First-principles data

1. intermetallic SrAl₅ (P6/mmm): r2SCAN+rVV10 density 3.00 g/cm³, energy above the convex hull of competing phases 61 meV atom⁻¹, atomization energy per atom 3.60 eV per atom, total density of states (TDOS) at E_F 0.39 per eV per atom
2. Ag2F3 (C2/c): r²SCAN Ag 4d orbital occupancy per atom 9.6, VBM-referenced center of mass of the occupied Ag 4d partial DOS -1.69 eV, F 2p orbital occupancy per atom 5.7, VBM-referenced center of mass of the occupied F 2p partial DOS -3.76 eV